{"formula": "tetragonal AlInP2(112) [zincblende (110)]/tetragonal HgCdTe2(100) [zincblende (110)]", "xc": "r2SCAN+rVV10", "work per unit area to separate the interface into two free surfaces [J m⁻²]": 0.60, "shortest interfacial contact distance [Å]": 2.48, "interfacial dipole [eV]": 0.23}